Simulation summary

| formula | symmetry | method | remark | result |
|---|---|---|---|---|
| Ca2MgHg3O6 | C2/m | HSE06 | - | unit cell volume 384.5 Å³; number of atoms in the cell 24; volume per atom 16.02 Å³ |
| PtTi3Si4 | Amm2 | MACE-MPA-0 (machine-learned potential) | - | unit cell volume 228.1 Å³; number of atoms in the cell 16; volume per atom 14.25 Å³ |
| ZrSn3S6Te2 | P3m1 | LDA | - | volume of the unit cell (12 atoms) 282.1 Å³; volume per atom 23.51 Å³ |
| Al3GaAs2Sb2 | C2 | GGA-PBEsol | - | cell volume (16 atoms) 411.7 Å³ |
| LuFe2Si2 | I4/mmm | r²SCAN | - | conventional cell volume 150.0 Å³; number of formula units Z 2 |
| Ga5As4P | P-4m2 | r2SCAN+rVV10 | - | unit-cell volume 1760 Å³; number of formula units Z 8 |
| rock salt zirconium monoxide | Fm-3m | TM | - | cell volume 95.95 Å³; number of formula units Z 4 |
| Sr2HfRuO6 | P4/mmm | GGA-PBE | - | unit cell volume 132.7 Å³; number of atoms in the cell 10 |
| Mn3Co2 | C2/c | MEAM (force field) | - | volume of the conventional unit cell 232.0 Å³; number of atoms in the cell 20 |
| Ga3InN4 | P3m1 | GGA-PBEsol | - | unit cell volume (8 atoms) 98.82 Å³ |
| KFeCl4 | P1 | r2SCAN+U+rVV10 | - | unit cell volume (Z = 4) 668.2 Å³ |
| UPdZn | P-62m | GGA-PBEsol | not the ground state | cell volume (9 atoms) 161.3 Å³ |